## orthorhombic Pd3Cu3Sb2 (space group Pmm2)
PET-OMat-S (machine-learned potential) results
unit cell volume: 126.2 Å³
number of atoms in the cell: 8
volume per atom: 15.78 Å³